According to a learned potential, quasi-harmonic to first order, on a structure that the potential relaxed and DFT didn't, cubic Li4MoRh6Sb6 (Im-3m) has an αL (directional avg., 300 K, ML potential) of 8.8 ppm/K, a linear thermal expansivity α averaged over 300–1000 K with a machine-learned force field of 9.3 ppm/K, a MLIP-predicted mode-averaged Gruneisen parameter at T = 300 K of 1.42, an αV KT (300 K, ML potential) of 3.12 MPa/K, an a-axis CTE at 300 K (MLIP) of 8.8 ppm/K and an αb (300 K, MLIP) of 8.8 ppm/K.
According to PET-OMat, quasi-harmonic to first order (on a structure that the potential relaxed and DFT didn't), Ca2PdCu2Zn4 (C2/m) has an αL (directional avg., 300 K, ML potential) of 21.0 ppm/K and a MLIP-predicted mode-averaged Gruneisen parameter at T = 300 K of 1.79.
At the PET-OMat, quasi-harmonic to first order (on a structure that the potential relaxed and DFT didn't) level, orthorhombic GdPd6Pt2Bi (Amm2) shows an αL (directional avg., 300 K, ML potential) of 13.4 ppm/K, an a-axis CTE at 300 K (MLIP) of 8.4 ppm/K, an αb (300 K, MLIP) of 9.8 ppm/K and an αc (300 K, MLIP) of 22.0 ppm/K.
At the a learned potential, quasi-harmonic to first order, on a structure that the potential relaxed and DFT didn't level, monoclinic Li3Cu2SbO6 (C2/c) shows an αL (directional avg., 300 K, ML potential) of 16.9 ppm/K, a linear thermal expansivity α averaged over 300–1000 K with a machine-learned force field of 18.9 ppm/K, a MLIP-predicted mode-averaged Gruneisen parameter at T = 300 K of 1.40 and an αV KT (300 K, ML potential) of 4.69 MPa/K.
At the a learned potential, quasi-harmonic to first order, on a structure that the potential relaxed and DFT didn't level, orthorhombic BaTb2MgO5 (Immm) shows an αL (directional avg., 300 K, ML potential) of 12.2 ppm/K, a linear thermal expansivity α averaged over 300–1000 K with a machine-learned force field of 13.4 ppm/K, a MLIP-predicted mode-averaged Gruneisen parameter at T = 300 K of 1.97, an αV KT (300 K, ML potential) of 4.88 MPa/K, an a-axis CTE at 300 K (MLIP) of 9.6 ppm/K and an αb (300 K, MLIP) of 15.0 ppm/K.
According to a learned potential, quasi-harmonic to first order, on a structure that the potential relaxed and DFT didn't, AuScO2 (R-3m) has an αL (directional avg., 300 K, ML potential) of 5.5 ppm/K, a linear thermal expansivity α averaged over 300–1000 K with a machine-learned force field of 6.8 ppm/K, a MLIP-predicted mode-averaged Gruneisen parameter at T = 300 K of 0.98, an αV KT (300 K, ML potential) of 2.33 MPa/K, an a-axis CTE at 300 K (MLIP) of 8.2 ppm/K and an αb (300 K, MLIP) of 8.2 ppm/K.
At the a learned potential, quasi-harmonic to first order, on a structure that the potential relaxed and DFT didn't level, Ti2AlC MAX phase (P63/mmc) shows an αL (directional avg., 300 K, ML potential) of 6.9 ppm/K, a linear thermal expansivity α averaged over 300–1000 K with a machine-learned force field of 8.1 ppm/K, a MLIP-predicted mode-averaged Gruneisen parameter at T = 300 K of 1.26, an αV KT (300 K, ML potential) of 2.93 MPa/K, an a-axis CTE at 300 K (MLIP) of 6.8 ppm/K and an αb (300 K, MLIP) of 6.8 ppm/K. When it is measured, the linear thermal expansion coefficient is 8.8 10⁻⁶/K (211 MAX phase, polycrystal, dilatometry).
At the PET-OMat, quasi-harmonic to first order, on a structure that the potential relaxed and DFT didn't level, TbTa4C5 (R-3m) shows an αL (directional avg., 300 K, ML potential) of 6.9 ppm/K, an a-axis CTE at 300 K (MLIP) of 5.6 ppm/K and an αb (300 K, MLIP) of 5.6 ppm/K.
At the a learned potential, quasi-harmonic to first order, on a structure that the potential relaxed and DFT didn't level, orthorhombic TaRhGe (Pnma) shows an αL (directional avg., 300 K, ML potential) of 7.1 ppm/K, a linear thermal expansivity α averaged over 300–1000 K with a machine-learned force field of 7.4 ppm/K, a MLIP-predicted mode-averaged Gruneisen parameter at T = 300 K of 1.92, an αV KT (300 K, ML potential) of 4.90 MPa/K, an a-axis CTE at 300 K (MLIP) of 4.6 ppm/K and an αb (300 K, MLIP) of 8.0 ppm/K.
According to a learned potential, quasi-harmonic to first order, on a structure that the potential relaxed and DFT didn't, tetragonal LiCu2Ga4 (P4/mmm) has an αL (directional avg., 300 K, ML potential) of 22.9 ppm/K, a MLIP-predicted mode-averaged Gruneisen parameter at T = 300 K of 1.81, an αV KT (300 K, ML potential) of 4.71 MPa/K, an a-axis CTE at 300 K (MLIP) of 26.1 ppm/K, an αb (300 K, MLIP) of 26.1 ppm/K and an αc (300 K, MLIP) of 16.6 ppm/K.
According to a learned potential, quasi-harmonic to first order, on a structure that the potential relaxed and DFT didn't, anti-Th3P4-type Y4Sb3 has an αL (directional avg., 300 K, ML potential) of 11.2 ppm/K, a linear thermal expansivity α averaged over 300–1000 K with a machine-learned force field of 11.5 ppm/K, a MLIP-predicted mode-averaged Gruneisen parameter at T = 300 K of 1.68, an αV KT (300 K, ML potential) of 2.50 MPa/K, an a-axis CTE at 300 K (MLIP) of 11.2 ppm/K and an αb (300 K, MLIP) of 11.2 ppm/K.
According to a learned potential, quasi-harmonic to first order, on a structure that the potential relaxed and DFT didn't, Zr5Bi3As (P63/mcm) has an αL (directional avg., 300 K, ML potential) of 10.9 ppm/K, a linear thermal expansivity α averaged over 300–1000 K with a machine-learned force field of 11.2 ppm/K, a MLIP-predicted mode-averaged Gruneisen parameter at T = 300 K of 1.91, an αV KT (300 K, ML potential) of 3.47 MPa/K, an a-axis CTE at 300 K (MLIP) of 8.6 ppm/K and an αb (300 K, MLIP) of 8.6 ppm/K.